Calculated properties

According to DFT-r2SCAN, Al3Y5 (P63/mcm, no. 193) has an Y–Al nearest-neighbor distance of 3.09 angstrom. According to DFT-r2SCAN, Fe3CoNi2 (Cmmm) has a Fe–Co nearest-neighbor distance of 2.44 angstrom and a Fe–Ni nearest-neighbor distance of 2.46 angstrom. According to r2SCAN+U, Ca3O7V2 (Cm, no. 8) has a V–O nearest-neighbor distance of 1.87 angstrom and a Ca–O nearest-neighbor distance of 2.29 angstrom. At the DFT-r2SCAN level, As4HfNiPd3Ti2 (Pm, no. 6) shows a Ni–As nearest-neighbor distance of 2.32 angstrom, a Pd–As nearest-neighbor distance of 2.42 angstrom, a Ti–As nearest-neighbor distance of 2.52 angstrom and a Hf–As nearest-neighbor distance of 2.73 angstrom. According to r2SCAN+rVV10, GePbS4Sr (P21/m, no. 11) has a Ge–S nearest-neighbor distance of 2.19 angstrom, a Pb–S nearest-neighbor distance of 2.94 angstrom and a Sr–S nearest-neighbor distance of 2.95 angstrom. At the DFT-r2SCAN level, Mo6NbTa5 (Immm, no. 71) shows a Nb–Mo nearest-neighbor distance of 2.78 angstrom and a Ta–Mo nearest-neighbor distance of 2.78 angstrom. At the DFT-r2SCAN level, BiGdLi4O6 (C2, no. 5) shows a Li–O nearest-neighbor distance of 2.03 angstrom, a Bi–O nearest-neighbor distance of 2.11 angstrom and a Gd–O nearest-neighbor distance of 2.29 angstrom. At the DFT-r2SCAN level, Sc3NiPd2Sn3 (P-62m) shows a Ni–Sn nearest-neighbor distance of 2.63 angstrom, a Pd–Sn nearest-neighbor distance of 2.77 angstrom and a Sc–Pd nearest-neighbor distance of 2.89 angstrom. At the DFT-r2SCAN level, N3Sc2Ti4Zn3 (C2/c, no. 15) shows a Ti–N nearest-neighbor distance of 2.04 angstrom, a Sc–N nearest-neighbor distance of 2.25 angstrom and a Zn–Zn nearest-neighbor distance of 2.65 angstrom. According to DFT-r2SCAN, Ba3InO9Ti2 (P-3m1, no. 164) has a Ti–O nearest-neighbor distance of 1.90 angstrom, an In–O nearest-neighbor distance of 2.15 angstrom and a Ba–O nearest-neighbor distance of 2.86 angstrom. According to r2SCAN+rVV10, Cs6InP3 (P21/m) has an In–P nearest-neighbor distance of 2.51 angstrom, a Cs–P nearest-neighbor distance of 3.50 angstrom and a Cs–Cs nearest-neighbor distance of 3.56 angstrom. According to DFT-r2SCAN, CsGdO3Zn (Cmcm, no. 63) has a Zn–O nearest-neighbor distance of 1.90 angstrom, a Gd–O nearest-neighbor distance of 2.34 angstrom and a Cs–O nearest-neighbor distance of 3.18 angstrom. At the r2SCAN+rVV10 level, La3PaS7 (Cmcm) shows a Pa–S nearest-neighbor distance of 2.61 angstrom and a La–S nearest-neighbor distance of 2.82 angstrom. According to DFT-r2SCAN, As2BaBe2O8 (P-3m1, no. 164) has a Be–O nearest-neighbor distance of 1.57 angstrom, an As–O nearest-neighbor distance of 1.64 angstrom and a Ba–O nearest-neighbor distance of 3.04 angstrom. At the DFT-r2SCAN level, Ag2GeO6Sc2 (C2/m, no. 12) shows a Ge–O nearest-neighbor distance of 1.86 angstrom, a Sc–O nearest-neighbor distance of 2.07 angstrom and an Ag–O nearest-neighbor distance of 2.09 angstrom. According to DFT-r2SCAN, Cs3F9PuRb2 (P-3m1, no. 164) has a Pu–F nearest-neighbor distance of 2.16 angstrom, a Rb–F nearest-neighbor distance of 2.67 angstrom and a Cs–F nearest-neighbor distance of 2.86 angstrom.